Computed values

Within linear response in r²SCAN, Ti3VN3 [#8] (spin-orbit: if heavy) is found to have a λep (r2SCAN, with any SOC correction) of 0.40.